a learned potential, on slabs that it relaxed and DFT didn't run on Zr2Sc3KS6 [No. 166] finished: mean surface energy of the equilibrium shape, from slabs that a learned potential relaxed and DFT didn't = 0.78 J/m², share of the equilibrium shape on its main form of face, from slabs that a learned potential relaxed and DFT didn't = 60 %, flatness of the equilibrium shape, from slabs that a learned potential relaxed and DFT didn't = 1.28, elongation of the equilibrium shape, from slabs that a learned potential relaxed and DFT didn't = 1, sphericity of the equilibrium shape, from slabs that a learned potential relaxed and DFT didn't = 0.84
a learned potential, on slabs that it relaxed and DFT didn't run on IrLi2 [No. 164], face: (0 0 1) finished: mean surface energy of the equilibrium shape, from slabs that a learned potential relaxed and DFT didn't = 1.08 J/m², share of the equilibrium shape on its main form of face, from slabs that a learned potential relaxed and DFT didn't = 31 %, flatness of the equilibrium shape, from slabs that a learned potential relaxed and DFT didn't = 1.28, elongation of the equilibrium shape, from slabs that a learned potential relaxed and DFT didn't = 1, sphericity of the equilibrium shape, from slabs that a learned potential relaxed and DFT didn't = 0.95, share of the equilibrium shape on {001}, from slabs that a learned potential relaxed and DFT didn't = 18 %
a learned potential, on slabs that it relaxed and DFT didn't run on GeSiAs [No. 12] finished: mean surface energy of the equilibrium shape, from slabs that a learned potential relaxed and DFT didn't = 0.77 J/m², share of the equilibrium shape on its main form of face, from slabs that a learned potential relaxed and DFT didn't = 35 %, flatness of the equilibrium shape, from slabs that a learned potential relaxed and DFT didn't = 1.41, elongation of the equilibrium shape, from slabs that a learned potential relaxed and DFT didn't = 1.27, sphericity of the equilibrium shape, from slabs that a learned potential relaxed and DFT didn't = 0.87